Formula & Space group & Method & Unit cell volume [Å³] & Number of atoms in the cell & Volume per atom [Å³] \\
\hline
MgCu2SnSSe3 & Cm & MACE-MPA-0 (machine-learned potential) & 379.7 & 16 & 23.73 \\